Simulation summary

When ZnInGaTeSe<sub>3</sub> [#1] is calculated with r²SCAN+rVV10 and r²SCAN (remark: signs depend on the cell's orientation), the piezoelectric strain coefficient (d11) is 1.0 pC/N, the piezoelectric strain coefficient (d12) is -0.4 pC/N, the piezoelectric strain coefficient (d13) is -0.2 pC/N, the piezoelectric strain coefficient (d14) is -3.7 pC/N, the piezoelectric strain coefficient (d15) is 1.4 pC/N and the piezoelectric strain coefficient (d16) is 0.1 pC/N. We ran r²SCAN on Al<sub>5</sub>As<sub>2</sub>PSe<sub>3</sub> [#25] (remark: signs depend on the cell's orientation) and found that its piezoelectric strain coefficient (d15) is 2.4 pC/N, its piezoelectric strain coefficient (d24) is 5.0 pC/N, its piezoelectric strain coefficient (d31) is 0.4 pC/N, its piezoelectric strain coefficient (d32) is 0.6 pC/N and its piezoelectric strain coefficient (d33) is -0.3 pC/N. When RbCu<sub>2</sub>VS<sub>4</sub> [#40] is calculated with r²SCAN (remark: signs depend on the cell's orientation), the piezoelectric strain coefficient (d15) is 17.9 pC/N, the piezoelectric strain coefficient (d24) is 1.9 pC/N, the piezoelectric strain coefficient (d31) is 1.6 pC/N, the piezoelectric strain coefficient (d32) is -1.0 pC/N and the piezoelectric strain coefficient (d33) is 1.0 pC/N. We ran r²SCAN+rVV10 and r²SCAN on ordered GeTe<sub>0.5</sub>Se<sub>0.5</sub> [#26] (remark: signs depend on the cell's orientation) and found that its piezoelectric strain coefficient (d15) is -355 pC/N, its piezoelectric strain coefficient (d24) is -409 pC/N, its piezoelectric strain coefficient (d31) is -13.3 pC/N, its piezoelectric strain coefficient (d32) is 11.7 pC/N and its piezoelectric strain coefficient (d33) is -2.2 pC/N. When wurtzite ZnTe is calculated with r²SCAN+rVV10 and r²SCAN (remark: signs depend on the cell's orientation), the piezoelectric strain coefficient (d15) is -0.4 pC/N, the piezoelectric strain coefficient (d31) is 0.2 pC/N and the piezoelectric strain coefficient (d33) is -1.1 pC/N. We ran r²SCAN on ZrNbO4F [P2221] (remark: signs depend on the cell's orientation) and found that its piezoelectric strain coefficient (d14) is -0.9 pC/N, its piezoelectric strain coefficient (d25) is 0.7 pC/N and its piezoelectric strain coefficient (d36) is -2.0 pC/N. We ran r²SCAN on Ag<sub>3</sub>Ge<sub>5</sub>P<sub>6</sub> [#217] (remark: signs depend on the cell's orientation) and found that its piezoelectric strain coefficient (d14) is -2.2 pC/N.